Task: estimate the GGA-PBEsol result for HfZr3Pt2N2 [P3m1].
Answer: volume of the conventional unit cell 122.3 Å³ and number of atoms in the cell 8

Q: What does EAM (force field) give for NiAg4Al5 [P3m1] (remark: doubtful: it relaxed to a cell whose proportions differ from the given one's by over 8%)?
A: The volume of the conventional unit cell is 163.5 Å³ and the number of formula units Z is 1.

Q: What does PET-OMat (a learned potential that was trained on PBE), at its own relaxed structure and not DFT's give for phase II caesium nitrate?
A: The volume of the conventional unit cell (Z = 9) is 856.8 Å³.

Q: What does r²SCAN give for CoGaGe2 [P-3m1]?
A: The volume of the conventional unit cell (Z = 2) is 126.5 Å³ and the volume per atom is 15.81 Å³.

Task: estimate the PET-OMat-S (machine-learned potential) result for Li2Cr3SeO8 [R-3m].
Answer: volume of the conventional unit cell (hexagonal axes, 42 atoms) 454.5 Å³

Q: What does MACE-MPA-0 (machine-learned potential) give for Rb4Cl3Br [Pmmm]?
A: The volume of the conventional unit cell is 265.1 Å³ and the number of formula units Z is 1.

Task: estimate the r²SCAN result for Y2Co2In [P4/mbm].
Answer: volume of the conventional unit cell (Z = 2) 206.0 Å³ and volume per atom 20.60 Å³

Task: estimate the SevenNet-l3i5 (machine-learned potential) result for VB2 [P63/mmc].
Answer: volume of the conventional unit cell 101.3 Å³ and number of atoms in the cell 12

Q: What does r²SCAN give for Sc5AsS4 [Immm]?
A: The volume of the conventional unit cell is 365.2 Å³ and the number of formula units Z is 2.

Task: estimate the PET-MAD-S 1.6 (machine-learned potential) result for bct elemental tin [I4/mmm].
Answer: volume of the conventional unit cell 53.98 Å³ and number of atoms in the cell 2

Q: What does DFT-LDA give for Zr3Ru6Sn2Ge [Immm]?
A: The volume of the conventional unit cell (24 atoms) is 376.1 Å³ and the volume per atom is 15.67 Å³.

Task: estimate the r²SCAN result for Bi3Te2S2 [C2/m].
Answer: volume of the conventional unit cell (14 atoms) 471.4 Å³